DFT results

Formula  Space group  Case  Theory  Result
Cs2CoS2  Ibam  -  r2SCAN+rVV10 and HSE06  strongest IR peak position 267 cm-1; integrated molar absorption coefficient of the strongest IR band 497 km/mol; sum of infrared (IR) band intensities 1020 km/mol; max. polar LO freq. 329 cm-1
Ba3Nb2O8(01-15) [R-3m] on top of AlSb(110) [F-43m]  -  -  r2SCAN+rVV10 with HSE06 band edges  VBO (film relative to the substrate) -3.69 eV; CBO (film relative to the substrate) 0.946 eV
Ba2FeS3  Pnma, #62  -  r2SCAN+rVV10 shifted to the HSE06 gap  static refractive index n(0) 2.25; high-frequency relative permittivity 5.06; refractive index n (λ = 589 nm) 2.41; birefringence in the long-wavelength limit 0.052; refractive-index anisotropy at 589 nm 0.126; direct optical absorption onset E_onset at 1 μm⁻¹ 2.47 eV
AcCl3  P6_3/m, #176  S at the Cl position  r2SCAN+rVV10 with HSE06 band edges  no-phonon line energy for electron trapping by the defect in charge state 0 3.82 eV; reorganization energy for electron capture by the q = 0 defect 0.98 eV; mean phonon energy of the q → q − 1 electron-capture transition with q = 0 18 meV; Huang–Rhys factor S (lower bound, electron capture, q = 0) 52.8; classical electron capture barrier ΔEb (initial charge 0) 2.07 eV; emission peak energy for radiative electron capture in charge state 0 2.84 eV